monoclinic manganese thiochromite (MnCr<sub>2</sub>S<sub>4</sub>) (space group C2/m) by r2SCAN -> free path beyond which half of the heat is carried at 300 K by the Boltzmann equation in r2SCAN 24.2 nm, share of the heat-carrying phonons' scattering that is by four-phonon collisions in r2SCAN at 300 K 7.2 %